First-principles data

Within r2SCAN shifted to the HSE06 gap, Ba2ZrW2N6 (R-3m) is found to have a real part of the refractive index at 589 nm with the electric field perpendicular to c of 2.85 and a refractive index n in the crystallographic c direction at λ = 589 nm of 2.63.
Within r2SCAN+rVV10 shifted to the HSE06 gap, Sc(NH₃)₂Cl₃ (P1̄) is found to have a n at 589 nm along the indicatrix axis 9° from the crystallographic c axis of 1.72, a RI at 589 nm (vibration direction 11° from a) of 1.73 and a principal refractive index at 589 nm (38° from b) of 1.74.